First-principles data

When a random alloy of GdxSc1−xAlO3 (x = 0.75) in Pnma, orthorhombic is calculated with r²SCAN, the mean sizes of spin moments in atomic spheres (Gd) is 6.85 μB.

We ran r2SCAN+U on a random alloy of LuVxCo1−xO3 (x = 0.5) in Pnma, orthorhombic and found that its mean sizes of spin moments in atomic spheres (Co) is 1.31 μB and its mean sizes of spin moments in atomic spheres (V) is 1.14 μB.

We ran r²SCAN on a random alloy of MnPd1−xNix (x = 0.75) in P4/mmm, tetragonal and found that its mean sizes of spin moments in atomic spheres (Mn) is 3.74 μB.

When a random alloy of CoxMn1−xSi (x = 0.25) in P2_13, cubic is calculated with r²SCAN, the mean sizes of spin moments in atomic spheres (Mn) is 2.04 μB, the mean sizes of spin moments in atomic spheres (Co) is 0.52 μB and the mean sizes of spin moments in atomic spheres (Si) is 0.09 μB.

When a random alloy of ZnxNi1−xO (x = 0.938) in P6_3mc, hexagonal is calculated with r²SCAN, the mean sizes of spin moments in atomic spheres (Ni) is 1.58 μB.

We ran r²SCAN on a random alloy of (InxGd1−x)2O3 (x = 0.625) in Ia-3, cubic and found that its mean sizes of spin moments in atomic spheres (Gd) is 6.84 μB.